DFT (r2SCAN) gives CuAu4Zn3 (space group I4/mmm) an E_hull of 4 meV/atom, a cohesive energy (E_coh) of 2.94 eV per atom, a density of states at the Fermi energy of 0.26 per eV per atom, a bare electronic specific heat coefficient γ of 4.88 mJ/(mol K²), a density of 14.19 g/cm3 and a heat of formation with spin-orbit effects included of -0.196 eV per atom.